DFT results

| Formula | Symmetry | Functional | Remark | Result |
|---|---|---|---|---|
| MnP3 | Pnma | r2SCAN meta-GGA | - | unit-cell volume (Z = 4) 235.2 Å³ |
| AlPtNi12Cu2 | I4/mmm | EAM (force field) | - | unit cell volume 363.7 Å³; number of atoms in the cell 32 |
| YAu2As2 | P-3m1 | HISS+SOC | - | cell volume V 105.5 Å³; number of atoms in the cell 5 |
| Cu2SiO3 | Cmc21 | r2SCAN meta-GGA | doubtful: it relaxed to a cell whose proportions differ from the given one's by over 8% | conventional cell volume 286.2 Å³; number of atoms in the cell 24; volume per atom 11.93 Å³ |
| ordered Sc0.5Al0.5N | P4/mmm | DFT (PBE) | - | conventional cell volume 40.82 Å³; number of atoms in the cell 4 |
| Ba3Al2Ge3 | Fdd2 | r2SCAN meta-GGA | - | conventional cell volume (Z = 8) 2060 Å³ |
| Na4Zn | I4/mmm | DFT (PBEsol) | - | volume of the unit cell (Z = 2) 301.5 Å³; volume per atom 30.15 Å³ |
| Zn5S4Se | R3m | Stillinger-Weber (force field) | - | cell volume (hexagonal axes, 30 atoms) 613.0 Å³ |
| BaBeSnO4 | Cm | HSE06 hybrid DFT | - | unit cell volume (14 atoms) 223.8 Å³ |
| GaAlAsP | Cm | SevenNet-0 (machine-learned potential) | - | cell volume V 531.5 Å³; number of atoms in the cell 24 |
| CsCoC4O4 | I-4 | PET-OMat-S (machine-learned potential) | - | volume of the conventional unit cell 393.5 Å³; number of atoms in the cell 20 |
| PtCuAl2 | P4/mmm | DFT (PBE) | - | unit cell volume (Z = 1) 56.39 Å³ |
| LuHSe2 | Cmc21 | r²SCAN+D3 | - | unit-cell volume (Z = 4) 393.3 Å³ |
| SnGeSi14 | P-42m | DFT (PBE) | - | unit cell volume 342.7 Å³; number of formula units Z 1; volume per atom 21.42 Å³ |
| Pt3In8 | Cmmm | DFT (PBE) | - | unit cell volume (Z = 2) 517.2 Å³ |
| Ba2CdO3 | I4/mmm | DFT (PBEsol) | - | unit cell volume 221.5 Å³; number of formula units Z 2 |
| RePd3 | P-6m2 | r²SCAN+rVV10 | - | unit cell volume (4 atoms) 58.40 Å³ |
| Al7P4As3 | R3 | DFT (PBEsol) | - | cell volume (hexagonal axes, Z = 3) 901.7 Å³ |
| TlSe-type In0.5Ga0.5Se | - | r2SCAN meta-GGA | - | cell volume (16 atoms) 417.2 Å³ |
| LiTl3U3S8 | R-3m | r²SCAN+rVV10 | - | unit cell volume (hexagonal axes, 45 atoms) 1216 Å³ |
| Mg3ZnSe4 | P-43m | PET-OMat-S (machine-learned potential) | - | cell volume 209.1 Å³; number of atoms in the cell 8 |
| PbGeSeTe | R3m | DFT (PBEsol) | - | unit cell volume (hexagonal axes) 327.5 Å³; number of atoms in the cell 12 |
| Sb2Te3 | R-3m | DFT-LDA | - | unit cell volume (hexagonal axes) 459.4 Å³; number of formula units Z 3 |
| SrAgIn | P-62m | PET-OMAD-S (machine-learned potential) | - | cell volume 235.2 Å³; number of formula units Z 3 |